DFT results

DFT-PBE gives CaAu (space group Cmcm) a mass density of 7.62 g/cc, an E$_{hull}$ (compound itself excluded from the hull) of -38 meV per atom, a cohesive energy (E$_{coh}$) of 3.29 eV atom⁻¹ and a density of states at the Fermi level of 0.66 per eV per atom.

DFT-r2SCAN predicts that Li$_{2}$ReIrB$_{2}$ (space group Fdd2) has a mass density of 9.21 g/cc, an E$_{hull}$ (compound itself excluded from the hull) of 145 meV per atom, a cohesive energy (E$_{coh}$) of 5.30 eV atom⁻¹ and a density of states at the Fermi level of 0.39 per eV per atom.

r2SCAN+U+rVV10 predicts that CoTcCl$_{6}$ (space group P2/m) has a V/N of 23.2 Å³/atom.

DFT-PBEsol predicts that TiRuRhAl (space group P4mm) has a bulk modulus of 222 GPa.